Computed values

r²SCAN gives Sc₂HfN in P6₃/mmc, hexagonal a magnetic moment of 0.00 μB per formula unit.
r²SCAN predicts that Ca₃MgCo₂Ni₆ in Pm, monoclinic has a total spin moment of 4.65 μB/formula unit.
r²SCAN gives CaAu₂ in Imma, orthorhombic a total spin moment per formula unit of 0.00 μB.
revPBE+D3 predicts that KYbSiS₄ in P2₁, monoclinic has a magnetic moment of 0.89 μB per formula unit.
r²SCAN predicts that Zr₂CuSb₃ in P-4m2, tetragonal has a total magnetic moment per formula unit of 0.00 μ_B.
GGA-PBE predicts that Ru₂AlSi in Fm-3m, cubic has a total magnetic moment per formula unit of 0.00 μ_B.
HSE predicts that Ba₂CoCuN₂ in Pmmm, orthorhombic has a total magnetic moment per formula unit of 0.00 μ_B.
r²SCAN predicts that Ba₂Hg₂Te₃F₂ in I-4m2, tetragonal has a total spin moment of 0.00 μB/formula unit.
r²SCAN predicts that W4Re2CN in P-6m2 has a magnetic moment of 0.00 μB/formula unit.
r²SCAN gives Cu₃NbSe₃S in R3m, rhombohedral a total magnetic moment of 0.00 μB per formula unit.
r²SCAN+D4 gives Zr2TiTe2 in I4/mmm a magnetic moment of 0.00 μB/formula unit.
r²SCAN gives ScCoGa in Pnma a magnetic moment of 0.00 μB per formula unit.
r²SCAN gives NaCu₂VS₄ in P-42m, tetragonal a magnetic moment per formula unit of 0.00 μB.
PBE+U predicts that Gd2Ir12Sb7 in P-6 (remark: another spin order may be lower) has a magnetic moment of 14.09 μB per formula unit.
r²SCAN+rVV10 gives CsAuBr₂Cl in I4/mmm, tetragonal a net magnetic moment of 0.00 μB per formula unit.
r²SCAN+rVV10 gives ZrSc₂Fe₃Pt₆ in C2/m, monoclinic (remark: another spin order may be lower) a magnetic moment per formula unit of 7.66 μB.
r²SCAN gives Lu₃YC₃ in R3c, rhombohedral a total magnetic moment of 0.00 μB per formula unit.
PBE+D2 gives CaMnSi in P4/nmm, tetragonal (remark: other calculations of this phase find no net moment) a magnetic moment of 1.99 μB per formula unit.
GGA-PBE gives LiEuH3 in Pm-3m a magnetic moment of 7.0 μB/formula unit.
r²SCAN gives KTa₈C₄Se₈ in P-3m1, trigonal a net magnetic moment of 0.00 μB per formula unit.
GGA-PBEsol predicts that BaLaNb2O6 in P4/mmm has a magnetic moment of 0.00 μB/formula unit.
r²SCAN gives FeCoPd3 in P21/m a net magnetic moment of 6.2 μB per formula unit.
r²SCAN+U gives Cu₇Mn₁₁O₂₄ in P1, triclinic a total spin moment of 36.00 μB/formula unit.
r²SCAN predicts that TbNiGa₄ in Cmcm, orthorhombic (remark: 4f moments left out) has a magnetic moment per formula unit of 0.00 μB.